Calculated properties

[MACE-MPA-0 (machine-learned potential)] Sc2Ge2S7 in C2/m: conventional cell volume = 527.4 Å³, number of atoms in the cell = 22, volume per atom = 23.97 Å³
[rev-vdW-DF2] In5SbTe9 in P31m: unit cell volume = 477.1 Å³, number of formula units Z = 1
[SevenNet-0 (machine-learned potential)] Pb3Sn3Se2Te4 in C2/m: unit-cell volume (24 atoms) = 777.1 Å³
[DFT (PBEsol)] Hf3GeO8 in I-42m: volume of the conventional unit cell = 257.4 Å³, number of formula units Z = 2
[DFT (PBEsol)] Y6CP2S3 in C2/m: unit-cell volume = 488.1 Å³, number of formula units Z = 2
[r2SCAN+D4] LuHS in P4/nmm: unit cell volume (6 atoms) = 85.02 Å³
[r2SCAN meta-GGA] Sc4Pt2Ag in R-3m: unit-cell volume (hexagonal axes) = 422.1 Å³, number of formula units Z = 3, volume per atom = 20.10 Å³
[r2SCAN+rVV10] Li2Ge2O5 in Ccc2: cell volume V (Z = 4) = 445.3 Å³